DFT results

Compound & Symmetry & Case & Theory & Remark & Result \\
\hline
Ba2Mg3Ga2 & C2/m & - & DFT (r2SCAN) & - & magnetic moment at the Ba site 0.04 μ_B \\
Sc4ZrFe5 & P4/mmm & external pressure of 6 GPa & hybrid DFT (HSE06) & doubtful & volume per atom 17.4 Å3/atom \\
Sr2MnMoN4 & Pmmn & - & DFT (r2SCAN) & - & Mn quadrupolar coupling constant C_Q (absolute value) 26.9 MHz; highest-frequency Mn NQR line 7.78 MHz; EFG V_zz (Mo) -10.1 ×10²¹ V/m²; η of the EFG at Mo 0.03; Mo quadrupolar coupling constant C_Q (absolute value) 5.39 MHz; highest-frequency Mo NQR line 1.62 MHz \\
Sr4Cd3Si5 & P63/mmc & - & DFT (r2SCAN) & - & volume per atom 25.7 Å3/atom \\